Compound & Space group & Case & Theory & Result \\
\hline
rhombohedral RbPrS$_{2}$ (rubidium praseodymium sulfide) & R-3m, #166 & T = 300 K & r2SCAN+rVV10 & ω at 50% κ$_{ph}$ accumulation 54 1/cm; ω at 90% κ$_{ph}$ accumulation 108 1/cm \\
cubic RhIrCuSi (rhodium iridium copper silicide) & F-43m, #216 & - & r2SCAN meta-GGA & average Bader volume of Rh 14.5 Å3; average Bader volume of Ir 17.3 Å3; average Bader volume of Cu 9.2 Å3; average Bader volume of Si 9.3 Å3 \\